CoRh2O4 (space group Fd-3m), neutral missing O atom by r2SCAN with the RPA's correction => energy of a vacancy of O with the RPA's correction 3.53 eV